We ran GFN1-xTB (tight binding) on B5N2P2As [I-4m2] and found that its bulk modulus is 210 GPa.
We ran r2SCAN on Zn4Pd4Mg5 [I4/m] and found that its bulk modulus is 86 GPa.
When Fe2DyB2 [I4/mmm] is calculated with r2SCAN, the bulk modulus is 143 GPa.
When Ba2MgPt [R3m] is calculated with r2SCAN+rVV10, the bulk modulus is 19 GPa.
We ran r2SCAN on InPt4Mg3 [I4/mmm] and found that its bulk modulus is 146 GPa.
We ran r2SCAN+rVV10 on Cd4Se3S [P-43m] and found that its bulk modulus is 56 GPa.
When InGa2Al2As5 [R3m] is calculated with PET-OMat-S (machine-learned potential), the bulk modulus is 59 GPa.
We ran r2SCAN on Sn7Mg3 [C2/m] and found that its bulk modulus is 50 GPa.
When Pt7MgSi2 [I4/mmm] is calculated with r2SCAN, the bulk modulus is 215 GPa.
When LaNi2SnP [P4/nmm] is calculated with r2SCAN, the bulk modulus is 110 GPa.
When AlSiO3 [P-31m] is calculated with r2SCAN, the bulk modulus is 167 GPa.
When Ga2Ni9Mn [P4/mmm] is calculated with r2SCAN, the bulk modulus is 195 GPa.